Calculated properties

## monoclinic PdAu2Bi2Sb2 (space group C2/m)
r²SCAN+rVV10 results
total DOS at the Fermi energy calculated with SOC: 0.42 per eV per atom

## tetragonal HgBeS2 (space group I-42d)
HSE06 results
computed minimum direct band gap: 2.49 eV
computed band gap with SOC: 2.49 eV
computed E_g^dir (with SOC): 2.49 eV

## tetragonal Ba4P2O (space group I4/mmm)
r2SCAN results
volume: 31.8 Å3/atom

## orthorhombic Fr2ZnSe2 (space group Ibam)
r²SCAN+rVV10 shifted to the HSE06 gap results
direct optical absorption onset E_onset at 1 μm⁻¹: 2.90 eV
computed excess of the optical onset over the energy gap: 0.18 eV
direct optical absorption onset E_onset at 10 μm⁻¹: 3.86 eV
direct-transition absorption coefficient α(589 nm): 0.00 per μm
ideal PCE at 0.5 μm absorber thickness (direct transitions only): 5.4 %